Computed values

Li3InMn4Sn4 [I4mm] / HSE / unit cell volume (24 atoms): 531.4 Å³ / volume per atom: 22.14 Å³
Re1 Se2 Te2 W1 [#156] / optB88-vdW / unit cell volume: 145.5 Å³ / number of formula units Z: 1
V2NiPt2Pd [Pmm2] / GGA-PBEsol / unit cell volume: 80.13 Å³ / number of atoms in the cell: 6
Ir5 Pt1 Sc6 [#65] / r²SCAN / unit cell volume (Z = 2): 402.5 Å³ / volume per atom: 16.77 Å³
Al2 N7 Sc4 Y1 [#160] / GGA-PBE / unit cell volume (hexagonal axes, Z = 3): 466.3 Å³ / volume per atom: 11.10 Å³
Zr2PtGa2 [C2/m] / r²SCAN / unit cell volume (Z = 4): 366.4 Å³
P1 Zr1 [#160] / rSCAN / unit cell volume (hexagonal axes, 12 atoms): 223.4 Å³
Ca2SnF8 [C2/m] / HSE / unit cell volume: 310.9 Å³ / number of atoms in the cell: 22 / volume per atom: 14.13 Å³